First-principles data

We ran DFT (PBEsol) on Hf3TiZn [Cmcm] (remark: doubtful: it relaxed to a cell whose proportions differ from the given one's by over 8%) and found that its volume of the unit cell (Z = 4) is 378.5 Å³.
When hexagonal delafossite copper scandium oxide is calculated with DFT (PBE), the volume of the unit cell is 104.5 Å³, the number of formula units Z is 2 and the volume per atom is 13.06 Å³.
When ZnCr3 [Cmmm] is calculated with DFT (PBEsol), the volume of the unit cell (8 atoms) is 93.36 Å³.
We ran DFT (r2SCAN) on ordered TiTa0.5Nb0.5O4 [Immm] and found that its volume of the unit cell (24 atoms) is 268.5 Å³.
We ran DFT (PBEsol) on Pd18Cr2MgLi3 [I4mm] (remark: not the ground state) and found that its volume of the unit cell is 680.9 Å³ and its number of atoms in the cell is 48.
When RbHgScF6 [P312] is calculated with r²SCAN+rVV10, the volume of the unit cell is 167.4 Å³ and the number of atoms in the cell is 9.
We ran r²SCAN+rVV10 on C9H8N2O2S [P21] and found that its volume of the unit cell (44 atoms) is 441.3 Å³ and its volume per atom is 10.03 Å³.
We ran PET-OMat-S (machine-learned potential) on HfZrW2Ag2 [Imma] and found that its volume of the unit cell is 439.3 Å³, its number of formula units Z is 4 and its volume per atom is 18.30 Å³.
When MnCuF4 [C2/m] is calculated with DFT (PBE), the volume of the unit cell is 152.6 Å³ and the number of atoms in the cell is 12.
When AgCo3Fe [Cmcm] is calculated with DFT (PBEsol), the volume of the unit cell is 237.0 Å³ and the number of formula units Z is 4.
We ran DFT (r2SCAN) on MgCu2-type Ni2Sc and found that its volume of the unit cell (24 atoms) is 321.1 Å³.
We ran rev-vdW-DF2 on 1T-NiTe2 [P-3m1] and found that its volume of the unit cell (Z = 1) is 67.82 Å³ and its volume per atom is 22.61 Å³.
We ran r²SCAN+rVV10 on PdBaSb2 [Cmcm] and found that its volume of the unit cell is 447.8 Å³ and its number of atoms in the cell is 16.
We ran r²SCAN+D4 on Th2CH2 [P-3m1] and found that its volume of the unit cell (Z = 1) is 78.90 Å³.
We ran DFT (r2SCAN) on Sc27(CN)N26 [I4mm] and found that its volume of the unit cell (110 atoms) is 1252 Å³.
When CsVOBr2Cl2 [C2] is calculated with N12-SX, the volume of the unit cell (14 atoms) is 434.2 Å³.